## tetragonal YMnRuSi2 (space group I-4m2, No. 119)
DFT (r2SCAN) results
elastic constant (C11): 241 GPa
elastic constant (C12): 102 GPa
elastic constant (C13): 91.9 GPa
elastic constant (C33): 239 GPa
elastic constant (C44): 100 GPa
elastic constant (C66): 101 GPa

## orthorhombic YVB4 (space group Pbam, No. 55)
DFT (r2SCAN) results
elastic constant (C44): 221 GPa
elastic constant (C55): 218 GPa
elastic constant (C66): 228 GPa

## hexagonal Hf4GaC2Te (space group P-6m2, No. 187)
DFT (r2SCAN) results
elastic constant (C11): 285 GPa
elastic constant (C12): 70.4 GPa
elastic constant (C13): 85.4 GPa
elastic constant (C33): 277 GPa
elastic constant (C44): 110 GPa

## monoclinic Ba3RhGa3 (space group C2/m, No. 12)
DFT (r2SCAN) results
elastic constant (C11): 29.5 GPa
elastic constant (C12): 17.5 GPa
elastic constant (C13): 20.9 GPa
elastic constant (C22): 40.8 GPa
elastic constant (C23): 26.0 GPa
elastic constant (C33): 55.5 GPa

## orthorhombic LuVO3 (space group Pnma, No. 62)
r2SCAN+U results
elastic constant (C11): 368 GPa
elastic constant (C12): 151 GPa
elastic constant (C13): 158 GPa
elastic constant (C22): 311 GPa
elastic constant (C23): 122 GPa
elastic constant (C33): 309 GPa

## tetragonal FePd12Cu3 (space group P4/mmm, No. 123)
DFT (r2SCAN) results
elastic constant (C11): 221 GPa
elastic constant (C12): 156 GPa
elastic constant (C13): 160 GPa
elastic constant (C33): 220 GPa
elastic constant (C44): 82.8 GPa
elastic constant (C66): 79.8 GPa

## tetragonal LaZn2In2 (space group I4/mmm, No. 139)
DFT (r2SCAN) results
elastic constant (C11): 121 GPa
elastic constant (C12): 32.9 GPa
elastic constant (C13): 51.1 GPa
elastic constant (C33): 119 GPa
elastic constant (C44): 53.6 GPa
elastic constant (C66): 46.7 GPa

## TiPd2Pt3 (space group Cmmm)
DFT (r2SCAN) results
elastic constant (C44): 104 GPa
elastic constant (C55): 115 GPa
elastic constant (C66): 125 GPa

## TaNb2Si6 (space group C222)
DFT (r2SCAN) results
elastic constant (C44): 147 GPa
elastic constant (C55): 147 GPa
elastic constant (C66): 153 GPa

## tetragonal Sr2Rh4IrSb3 (space group P-4m2, No. 115)
DFT (r2SCAN) results
elastic constant (C11): 164 GPa
elastic constant (C12): 65.9 GPa
elastic constant (C13): 98.2 GPa
elastic constant (C33): 179 GPa
elastic constant (C44): 46.0 GPa
elastic constant (C66): 22.0 GPa

## TmZnSn2 (space group P4/nmm)
DFT (r2SCAN) results
elastic constant (C11): 118 GPa
elastic constant (C12): 58.0 GPa
elastic constant (C13): 46.5 GPa
elastic constant (C33): 96.2 GPa
elastic constant (C44): 28.7 GPa
elastic constant (C66): 54.1 GPa

## La2FeGe2 (space group C2/m)
DFT (r2SCAN) results
elastic constant (C46): 5.4 GPa

## hexagonal Mg2IrGe (space group P63/mmc, No. 194)
DFT (r2SCAN) results
elastic constant (C11): 242 GPa
elastic constant (C12): 120 GPa
elastic constant (C13): 48.8 GPa
elastic constant (C33): 147 GPa
elastic constant (C44): 64.7 GPa

## orthorhombic Sc2NiS (space group Cmcm, No. 63)
DFT (r2SCAN) results
elastic constant (C11): 151 GPa
elastic constant (C12): 61.3 GPa
elastic constant (C13): 91.9 GPa
elastic constant (C22): 167 GPa
elastic constant (C23): 83.0 GPa
elastic constant (C33): 149 GPa

## Ca2CrRuO6 (space group P21/c)
r2SCAN+U results
elastic constant (C44): 106 GPa
elastic constant (C55): 89.8 GPa
elastic constant (C66): 112 GPa
elastic constant (C15): 2.4 GPa
elastic constant (C25): 0.7 GPa
elastic constant (C35): -0.9 GPa

## triclinic GeSi15 (space group P1, No. 1)
DFT (r2SCAN) results
elastic constant (C24): 0.0 GPa
elastic constant (C25): 0.0 GPa
elastic constant (C26): 0.0 GPa
elastic constant (C34): 0.0 GPa
elastic constant (C35): 0.0 GPa
elastic constant (C36): 0.0 GPa